First-principles data

With r2SCAN meta-GGA, we obtain for rhombohedral Ca3 O6 Rh1 Sc1 (R-3c, no. 167) (for T = 300 K) a lattice thermal conductivity of 4.9 W/(m K), an isotopically pure lattice thermal conductivity of 4.9 W/(m K), a lattice thermal conductivity in 100 nm grains of 4.1 W/(m K), a lattice thermal diffusivity of 1.8 mm²/s, an isochoric heat capacity of 2.73 MJ/(m³ K) and a heat capacity weighted anharmonic linewidth percent of frequency of 2.2. With r2SCAN meta-GGA, we obtain for tetragonal Ag2 Cd1 O4 (I4_1/a, no. 88) (for T = 300 K) a lattice thermal conductivity of 6.5 W/(m K), an isotopically pure lattice thermal conductivity of 6.6 W/(m K), a lattice thermal conductivity in 100 nm grains of 4.5 W/(m K), a lattice thermal diffusivity of 2.4 mm²/s, an isochoric heat capacity of 2.68 MJ/(m³ K) and a heat capacity weighted anharmonic linewidth percent of frequency of 1.6. Calculations on monoclinic Cr1 Ge1 S3 (P2_1/m, no. 11) (for T = 600 K) with r2SCAN+rVV10 yield a lattice thermal conductivity of 3.8 W/(m K), an isotopically pure lattice thermal conductivity of 3.8 W/(m K), a lattice thermal conductivity in 100 nm grains of 3.0 W/(m K), a lattice thermal diffusivity of 1.7 mm²/s, an isochoric heat capacity of 2.15 MJ/(m³ K) and a heat capacity weighted anharmonic linewidth percent of frequency of 2.1. With r2SCAN meta-GGA, we obtain for orthorhombic B6 Nb5 (Cmmm, no. 65) (for T = 600 K) (remark: metallic, and in good metals electrons carry most of the heat; by r2SCAN, their part is 59 W/(m K) at 300 K; the lattice part leaves out scattering by electrons, so may be too high) a lattice thermal conductivity of 40 W/(m K), an isotopically pure lattice thermal conductivity of 42 W/(m K), a lattice thermal conductivity in 100 nm grains of 23 W/(m K), a lattice thermal diffusivity of 12 mm²/s, an isochoric heat capacity of 3.48 MJ/(m³ K) and a heat capacity weighted anharmonic linewidth percent of frequency of 0.72. Calculations on monoclinic Bi1 Cu1 O2 (P2_1/m, no. 11) (for T = 300 K) with r2SCAN+rVV10 yield a lattice thermal conductivity (a) of 5.9 W/(m K), a lattice thermal conductivity (b) of 6.8 W/(m K) and a lattice thermal conductivity (c) of 4.1 W/(m K). With r2SCAN meta-GGA, we obtain for orthorhombic ordered Sn0.875Ge0.125O2 (Immm, no. 71) (for T = 300 K) a lattice thermal conductivity (a) of 25 W/(m K), a lattice thermal conductivity (b) of 25 W/(m K) and a lattice thermal conductivity (c) of 29 W/(m K). Calculations on MgInGaTe4 (I-4) (at 300 K) with r2SCAN+rVV10 yield a lattice thermal conductivity (a) of 3.3 W/(m K), a lattice thermal conductivity (b) of 3.3 W/(m K) and a lattice thermal conductivity (c) of 3.5 W/(m K). Calculations on rhombohedral O3 Pd2 Rb1 (R-3m, no. 166) (for T = 300 K) with r2SCAN meta-GGA yield a lattice thermal conductivity (a) of 8.6 W/(m K), a lattice thermal conductivity (b) of 8.6 W/(m K) and a lattice thermal conductivity (c) of 2.3 W/(m K). With r2SCAN+rVV10, we obtain for Sr2Mg2Sb3 (C2/m) (at 600 K) a lattice thermal conductivity (a) of 0.97 W/(m K), a lattice thermal conductivity (b) of 1.3 W/(m K) and a lattice thermal conductivity (c) of 1.1 W/(m K). With r2SCAN meta-GGA, we obtain for monoclinic O1 S2 Y2 (P2_1/c, no. 14) (for T = 300 K) a lattice thermal conductivity (a) of 3.5 W/(m K), a lattice thermal conductivity (b) of 4.6 W/(m K) and a lattice thermal conductivity (c) of 3.8 W/(m K). Calculations on cubic Co1 O4 Sc2 (Fd-3m, no. 227) (for T = 600 K) with r2SCAN+U yield a lattice thermal conductivity of 8.3 W/(m K), an isotopically pure lattice thermal conductivity of 8.3 W/(m K), a lattice thermal conductivity in 100 nm grains of 5.4 W/(m K), a lattice thermal diffusivity of 2.6 mm²/s, an isochoric heat capacity of 3.23 MJ/(m³ K) and a heat capacity weighted anharmonic linewidth percent of frequency of 3.4. With r2SCAN+rVV10, we obtain for monoclinic Al1 P1 Se1 (C2/m, no. 12) (for T = 300 K) a lattice thermal conductivity of 12 W/(m K), an isotopically pure lattice thermal conductivity of 12 W/(m K), a lattice thermal conductivity in 100 nm grains of 6.9 W/(m K), a lattice thermal diffusivity of 7.6 mm²/s, an isochoric heat capacity of 1.53 MJ/(m³ K) and a heat capacity weighted anharmonic linewidth percent of frequency of 0.84.